- BaPtAs (space group P213), holes: r2SCAN + SOC (remark: The undoped crystal's own electrons and holes change the coefficient by 10 μV/K or more up to 10²¹ per cm³ at 300 K, up to 10²¹ at 600 K and up to 10²¹ at 900 K, and the second set's often at heavier doping and lower temperature too. Those values, of which some even have their sign reversed, hang on the overlap, and on giving electrons and holes the same relaxation time. r2SCAN can close a real gap. HSE06 gives these bands no gap) Seebeck coefficient at 300 K (doping 1e+18 per cm³) 22 μV/K, Seebeck coefficient at 300 K (doping 1e+19 per cm³) 22 μV/K, Seebeck coefficient at 300 K (doping 1e+20 per cm³) 24 μV/K, Seebeck coefficient at 300 K (doping 1e+21 per cm³) 24 μV/K
- CdBeTe2 (space group Pmn21): r2SCAN+rVV10 and r2SCAN largest shear thickness coupling k2 0.1 %, largest clamped film e31f 0.08 C/m², largest harvesting figure 0.08 GPa
- Y₆MnTe₂ (space group P6̄2m): r2SCAN+rVV10 (remark: metallic, and in good metals electrons carry most of the heat) bulk over shear modulus 1.68, longitudinal sound speed 4.26 km/s, transverse sound speed 2.45 km/s, mean sound speed 2.72 km/s, Debye temperature 269 K, minimum lattice thermal conductivity 0.56 W/(m K)
- CdSbSe2Cl (space group C2/m): r2SCAN + SOC valence spin splitting 0.00 meV, valence spin splitting coefficient α 0.00 eV Å, conduction spin splitting 0.00 meV, conduction spin splitting coefficient α 0.00 eV Å
- K₃YNp₂Te₆ (space group C2/m): HSE06 computed least direct gap 1.88 eV
- TaRu (101)/Hf₂N₂S (0001) stack: r2SCAN+rVV10 shortest distance across 2.04 Å, interface dipole 0.309 eV
- Sc₆AlSb₂ (space group P6̄2m): r2SCAN quadrupole coupling size (Sb) 36.1 MHz, highest NQR line (Sb) 10.8 MHz
- SbB₂O₄F (space group P3₂), hole transport: r2SCAN + SOC Seebeck coefficient at 900 K (doping 1e+18 per cm³) 795 μV/K, Seebeck coefficient at 900 K (doping 1e+19 per cm³) 597 μV/K, Seebeck coefficient at 900 K (doping 1e+20 per cm³) 399 μV/K, Seebeck coefficient at 900 K (doping 1e+21 per cm³) 204 μV/K
- Rb₂CdSnO₄ (space group I4̄): HSE06 computed band gap 3.17 eV
- CaYZn (space group I4mm): r2SCAN plasma frequency 2.99 eV, rms Fermi velocity 3.44 ×10⁵ m/s, resistivity times mean free path 19.7 ×10⁻¹⁶ Ω m², lowest plasma frequency 2.99 eV, highest plasma frequency 3.00 eV, resistivity times mean free path along best axis 17.8 ×10⁻¹⁶ Ω m²
- TiV₂MoO₆ (space group R3): r2SCAN+U quadrupole coupling size (Mo) 0.355 MHz, highest NQR line (Mo) 0.107 MHz
- IrBiAs (space group P2₁/c): HSE06 + SOC undoped Seebeck coefficient (300 K) 120 μV/K, undoped Seebeck coefficient (600 K) 69 μV/K, undoped Seebeck coefficient (900 K) 35 μV/K
- KSnSe3 (space group P-1): r2SCAN+rVV10 shifted to the HSE06 gap refractive index at long wavelengths 2.53, electronic permittivity 6.41, refractive index at 589 nm 2.87, birefringence at long wavelengths 0.475, birefringence at 589 nm 0.755, onset of direct absorption at 1 per μm 1.97 eV
- Mn₂CoGe (space group Imm2), Co–Mn exchange defect, charge: 0: r2SCAN energy to exchange two nearby atoms 0.20 eV
- Rb₂NiF₅ (space group P4/mmm), cesium substituting for rubidium (CsRb), 1 out of 8: r2SCAN lattice constant a 6.029 Å, lattice constant c 4.047 Å, mean distance from the doped site to its 10 nearest neighbours 3.039 Å, change in volume per atom 2.113 %
- LaGa2Bi (space group P4/mmm): r2SCAN+rVV10 unscreened plasma energy of free electrons 5.17 eV, least unscreened plasma energy over polarisations 5.00 eV, lowest plasmon 13.11 eV, plasmonic quality −ε1/ε2 at 633 nm 0.94, sunlight absorbed by an opaque piece 27 %, daylight through a 10 nm film 21 %
- C₁₆H₈Cl₂N₂O₂S₂ (space group P1̄): r2SCAN+rVV10 nearest neighbours (H–N) 1.03 Å, nearest neighbours (C–H) 1.08 Å, nearest neighbours (C–O) 1.25 Å, nearest neighbours (C–N) 1.35 Å, nearest neighbours (C–C) 1.38 Å, nearest neighbours (C–Cl) 1.74 Å
- Ag₃CuZnBeSi₂Se₇S (space group P1): r2SCAN energy above competing phases 33 meV/atom, cohesive energy 3.48 eV/atom
- TiSnPtS₆ (space group P3m1): mBEEF (remark: doubtful: it includes the strain energy of another functional's geometry) energy of formation -0.72 eV per atom
- LaSc₅O₉ (space group Cm), -2.4% uniaxial deformation along [010]: PBEsol lowest optical phonon at the zone centre (negative if imaginary) 98.56 cm⁻¹, mean electronic relative permittivity 5.071, long-wavelength refractive index (mean over directions) 2.252
- Sm₂TiO₅ (space group Pnma): r2SCAN shifted to the HSE06 gap refractive index at 589 nm (along a) 2.02, refractive index at 589 nm (along b) 2.01, refractive index at 589 nm (along c) 2.03
- Ti₆CBr₁₂ (space group P1̄): r2SCAN+U+rVV10 energy of formation -1.27 eV per atom
- MgPd₅P₂ (space group Immm): r2SCAN electrons per atom (filled shells, Pd 4d) 9.2, band centre from the Fermi level (filled shells, Pd 4d) -3.56 eV, electrons per atom (filled shells, P 3p) 3.5, band centre from the Fermi level (filled shells, P 3p) -5.12 eV
- junction between In₀.₆₂₅Al₀.₁₂₅Ga₀.₂₅As and In₀.₂₅Ga₀.₇₅As₀.₂₅Sb₀.₇₅, strained to In₀.₇₅Al₀.₂₅As (001): HSE06 + SOC electron barrier from the first layer into the second 0.434 eV, hole barrier from the first layer into the second -0.647 eV, computed first layer's gap 0.618 eV, computed second layer's gap 0.405 eV